DFT results

Calculations on WC-type NbN (-2% biaxial strain in the (11-20) plane) with PET-OMAD-S (machine-learned potential) yield a wavenumber of the lowest-lying optical phonon at the Brillouin zone centre (negative if imaginary) of 520.8 cm⁻¹.

With DFT-PBE, we obtain for AlAs (+4.5% uniaxial strain along [001], other dimensions held) a wavenumber of the lowest-lying optical phonon at the Brillouin zone centre (negative if imaginary) of 328.2 cm⁻¹.

With DFT-r2SCAN, we obtain for Al₅RhMoW (space group P4/mmm) a wavenumber of the lowest-lying optical phonon at the Brillouin zone centre (negative if imaginary) of 88.41 cm⁻¹.

Calculations on TaNbC$_2$ (space group P-6m2, No. 187) with PET-OMAD-S (machine-learned potential) yield a wavenumber of the lowest-lying optical phonon at the Brillouin zone centre (negative if imaginary) of 146.5 cm⁻¹.

With PET-MAD-S 1.6 (machine-learned potential), we obtain for TiNbTaAl5 (space group P4/mmm) a wavenumber of the lowest-lying optical phonon at the Brillouin zone centre (negative if imaginary) of 119.6 cm⁻¹.

Calculations on KN3 (space group R-3m) with SevenNet-l3i5+D3(BJ) (machine-learned potential) yield a wavenumber of the lowest-lying optical phonon at the Brillouin zone centre (negative if imaginary) of 119.8 cm⁻¹.

With DFT-r2SCAN, we obtain for LaYO$_3$ (space group P-3m1, No. 164) (-0.5% biaxial strain in the (10-10) plane) a wavenumber of the lowest-lying optical phonon at the Brillouin zone centre (negative if imaginary) of 72.13 cm⁻¹.

Calculations on AgCuSn$_2$ (space group Pmm2, No. 25) with MACE-MPA-0 (machine-learned potential) yield a wavenumber of the lowest-lying optical phonon at the Brillouin zone centre (negative if imaginary) of 31.18 cm⁻¹.

With DFT-PBEsol, we obtain for RbO$_3$F (space group R3m, No. 160) a wavenumber of the lowest-lying optical phonon at the Brillouin zone centre (negative if imaginary) of -162.2 cm⁻¹, a relative permittivity ε$_r$ (electronic contribution, averaged over directions) of 2.612, a mean long-wavelength refractive index of 1.616 and an optical anisotropy Δn (n$_e$ − n$_o$) of -0.367.

With MACE-MPA-0 (machine-learned potential), we obtain for TiRhCuAl (space group P4mm, No. 99) a wavenumber of the lowest-lying optical phonon at the Brillouin zone centre (negative if imaginary) of 111.0 cm⁻¹.

With DFT-PBEsol, we obtain for AgCuPt (space group F-43m, No. 216) a wavenumber of the lowest-lying optical phonon at the Brillouin zone centre (negative if imaginary) of 142.4 cm⁻¹ and an average distance an electron travels between collisions at 300 K of 28.35 nm.

With DFT-PBE, we obtain for Al$_2$CTe (space group R3m, No. 160) a wavenumber of the lowest-lying optical phonon at the Brillouin zone centre (negative if imaginary) of 110.1 cm⁻¹.

With DFT-r2SCAN, we obtain for TiMoCo$_6$ (space group P-6m2, No. 187) a wavenumber of the lowest-lying optical phonon at the Brillouin zone centre (negative if imaginary) of 147.2 cm⁻¹.

Calculations on MgZn$_2$S$_3$ (space group I-4m2, No. 119) with DFT-PBEsol yield a wavenumber of the lowest-lying optical phonon at the Brillouin zone centre (negative if imaginary) of 84.64 cm⁻¹, a Tr(κ$_L$)/3 at 300 K of 15.34 W/m-K, an in-plane (⊥ c) lattice thermal conductivity at 300 K of 17.07 W/m-K and an average κ$_L$ at 300 K (isotopically pure) of 15.94 W/m-K.

With PET-OMAD-S (machine-learned potential), we obtain for ZrSiTe (space group P4/nmm, No. 129) a wavenumber of the lowest-lying optical phonon at the Brillouin zone centre (negative if imaginary) of 83.17 cm⁻¹.

With DFT-PBEsol, we obtain for delafossite CuInO$_2$ (space group R-3m, No. 166) (at 6 GPa) a wavenumber of the lowest-lying optical phonon at the Brillouin zone centre (negative if imaginary) of 124.0 cm⁻¹, a Tr(κ$_L$)/3 at 300 K of 24.57 W/m-K, an in-plane (⊥ c) lattice thermal conductivity at 300 K of 24.46 W/m-K, a lattice thermal conductivity κ$_L$ along c at 300 K of 24.79 W/m-K and an average κ$_L$ at 300 K (isotopically pure) of 24.87 W/m-K.

With PET-OMat-S (machine-learned potential), we obtain for TiTaRu$_2$ (space group P4/mmm, No. 123) a wavenumber of the lowest-lying optical phonon at the Brillouin zone centre (negative if imaginary) of 126.2 cm⁻¹.

Calculations on hcp Hf (space group P63/mmc) (+2.25% shear strain between [1-100] and [11-20]) with PET-OMat-S (machine-learned potential) yield a wavenumber of the lowest-lying optical phonon at the Brillouin zone centre (negative if imaginary) of 72.62 cm⁻¹.

With DFT-PBEsol, we obtain for Cu2O (space group Pn-3m) (at 15 GPa) a wavenumber of the lowest-lying optical phonon at the Brillouin zone centre (negative if imaginary) of 50.65 cm⁻¹ and an optical anisotropy Δn (n$_e$ − n$_o$) of 0.000.

Calculations on Mg$_3$S$_2$ (space group R32, No. 155) with DFT-PBEsol yield a wavenumber of the lowest-lying optical phonon at the Brillouin zone centre (negative if imaginary) of 41.21 cm⁻¹.

With PET-MAD-S 1.6 (machine-learned potential), we obtain for ScGaAlN3 (space group P3m1) a wavenumber of the lowest-lying optical phonon at the Brillouin zone centre (negative if imaginary) of 140.0 cm⁻¹, a Tr(κ$_L$)/3 at 300 K of 10.19 W/m-K, an in-plane (⊥ c) lattice thermal conductivity at 300 K of 10.54 W/m-K, a lattice thermal conductivity κ$_L$ along c at 300 K of 9.467 W/m-K and an average κ$_L$ at 300 K (isotopically pure) of 10.23 W/m-K.

With MACE-MPA-0 (machine-learned potential), we obtain for Ni$_3$Cu$_3$Sn$_2$ (space group P-6m2, No. 187) a wavenumber of the lowest-lying optical phonon at the Brillouin zone centre (negative if imaginary) of 84.47 cm⁻¹.

Calculations on Pt$_2$AgZn (space group Pmmm, No. 47) with optB88-vdW yield a wavenumber of the lowest-lying optical phonon at the Brillouin zone centre (negative if imaginary) of 76.47 cm⁻¹.

With DFT-PBEsol, we obtain for InBPSb (space group R3m, No. 160) a wavenumber of the lowest-lying optical phonon at the Brillouin zone centre (negative if imaginary) of 63.22 cm⁻¹.